PBEsol predicts that scheelite-type LuVO4 (I41/a) has a cell volume (24 atoms) of 269.7 Å³.

r2SCAN predicts that hexagonal MoO₃ (molybdenum trioxide) (#173) has a cell volume of 359.5 Å³ and a number of atoms in the cell of 24.

PBEsol predicts that tetragonal Sc₄SbS₄ (#87) has a cell volume (Z = 2) of 367.6 Å³.

r2SCAN predicts that W2TiVSe8 (Cmm2) has a cell volume of 522.7 Å³ and a number of atoms in the cell of 24.

r2SCAN+SOC gives β-zirconium monosilicide (#63) a cell volume (Z = 4) of 140.9 Å³.

r2SCAN predicts that hexagonal TlHgK (#194) has a cell volume (Z = 2) of 193.9 Å³.

PBEsol gives rhombohedral AlPt₃Zr₂ (#166) a cell volume (hexagonal axes, Z = 3) of 301.9 Å³ and a volume per atom of 16.77 Å³.

vdW-DF2 gives KYSe2 (C2/m) a cell volume of 250.2 Å³, a number of formula units Z of 2 and a volume per atom of 31.28 Å³.

r2SCAN predicts that monoclinic Ag₂PtSr₈ (#12) has a cell volume (22 atoms) of 955.2 Å³ and a volume per atom of 43.42 Å³.

PBEsol predicts that monoclinic V₂TiWO₈ (#8) has a cell volume of 286.0 Å³ and a number of atoms in the cell of 24.

vdW-DF-cx predicts that Au3Pd (P63/mmc) has a cell volume (Z = 2) of 133.9 Å³.

SevenNet-0 (machine-learned potential) gives cubic TiSi (titanium monosilicide) (#225) a cell volume of 132.7 Å³ and a number of formula units Z of 4.